First-principles data

Crystal; Space group; Method; Remark; Result
delta-titanium(II) hydride; -; DFT (PBEsol); -; "unit cell volume 83.80 Å³; number of formula units Z 4; volume per atom 6.983 Å³"
orthorhombic Ag3Zn2Ga; Cmcm, #63; r2SCAN meta-GGA; -; "unit cell volume 394.1 Å³; number of formula units Z 4; volume per atom 16.42 Å³"
cubic In2MnCdF6; Fm-3m, #225; MACE-MPA-0 (machine-learned potential); not the ground state; "unit cell volume 690.8 Å³; number of atoms in the cell 40"
cubic ScReNi4; F-43m, #216; HSE06 hybrid DFT; -; "unit cell volume 307.8 Å³; number of atoms in the cell 24"